Q: What does rev-vdW-DF2 give for Sn6Zr5Se16 (space group Cm, monoclinic)?
A: The unit-cell volume is 1446 Å³, the number of formula units Z is 2 and the volume per atom is 26.77 Å³.

Task: estimate the PET-OMAD-S (machine-learned potential) result for In2NAs (space group R3m, rhombohedral).
Answer: cell volume (hexagonal axes, Z = 3) 256.0 Å³ and volume per atom 21.34 Å³

Q: What does GFN1-xTB (tight binding) give for W4S3Se5 (space group P3m1, trigonal)?
A: The volume of the unit cell is 217.3 Å³ and the number of formula units Z is 1.

Q: What does r²SCANh give for NbMnZn2O6 (space group P1, triclinic)?
A: The unit-cell volume (Z = 1) is 106.3 Å³ and the volume per atom is 10.63 Å³.

Q: What does r²SCAN+rVV10 give for antimony(III) fluoride (space group R-3, rhombohedral)?
A: The conventional cell volume (hexagonal axes) is 392.2 Å³, the number of atoms in the cell is 24 and the volume per atom is 16.34 Å³.

Q: What does PBEsol give for Hf3Zr2CrN6 (space group P2/m)?
A: The volume of the conventional unit cell (12 atoms) is 132.5 Å³.

Q: What does PBE give for aluminium vanadate (space group P63mc, hexagonal)?
A: The unit cell volume (12 atoms) is 258.1 Å³ and the volume per atom is 21.51 Å³.

Task: estimate the r2SCAN result for IrRuBiBa3O9 (space group Cc, monoclinic).
Answer: unit cell volume (Z = 4) 903.6 Å³

Task: estimate the r2SCAN result for ZB gallium(III) arsenide.
Answer: volume of the conventional unit cell (Z = 4) 181.8 Å³ and volume per atom 22.73 Å³

Task: estimate the r2SCAN result for MnScSb2 (space group P4/nmm, tetragonal).
Answer: conventional cell volume (8 atoms) 179.1 Å³

Task: estimate the r2SCAN result for Ni8N (space group Fm-3m, cubic).
Answer: unit cell volume (36 atoms) 365.0 Å³

Q: What does HSE06 give for VSnO4 (space group Cmmm, orthorhombic)?
A: The unit cell volume is 129.7 Å³ and the number of atoms in the cell is 12.

Q: What does HSE06 give for BeK2GeCl6 (space group R3, rhombohedral) (remark: doubtful: it relaxed to a cell whose proportions differ from the given one's by over 8%)?
A: The unit-cell volume (hexagonal axes) is 986.5 Å³ and the number of atoms in the cell is 30.

Q: What does PET-OMat-S (machine-learned potential) give for TiCu2BaTe3Se (space group P1, triclinic)?
A: The unit cell volume (Z = 1) is 246.4 Å³.

Q: What does PBE give for Zn2NI (space group Pnma, orthorhombic)?
A: The unit cell volume (Z = 4) is 326.1 Å³.

Task: estimate the PBEsol result for Al2Rb2SeS3 (space group P1, triclinic).
Answer: volume of the conventional unit cell 228.8 Å³ and number of atoms in the cell 8

Task: estimate the r2SCAN result for AlIn2P3 (space group Cc, monoclinic).
Answer: cell volume V 570.8 Å³ and number of formula units Z 4

Task: estimate the PBE+D3(BJ) result for WMo3S8 (space group Cmcm).
Answer: cell volume V 830.6 Å³ and number of atoms in the cell 48

Task: estimate the MS2 result for C (space group Fd-3m).
Answer: unit cell volume (8 atoms) 44.79 Å³

Q: What does PBEsol give for Sc4YN5 (space group Immm, orthorhombic)?
A: The unit cell volume is 236.6 Å³, the number of atoms in the cell is 20 and the volume per atom is 11.83 Å³.

Q: What does B1WC give for MgHg3S2Se2 (space group Cmm2, orthorhombic)?
A: The volume of the conventional unit cell is 417.8 Å³ and the number of formula units Z is 2.

Q: What does PBE+D3(BJ) give for monoclinic indium monoselenide?
A: The unit cell volume (Z = 4) is 205.9 Å³.

Task: estimate the r2SCAN result for Lu2Pt3Si5 (space group Ibam).
Answer: unit cell volume 664.0 Å³ and number of formula units Z 4

Task: estimate the MACE-MPA-0 (machine-learned potential) result for AlRuSr2O6 (space group Fm-3m, cubic) (remark: not the ground state).
Answer: volume of the unit cell 471.4 Å³ and number of formula units Z 4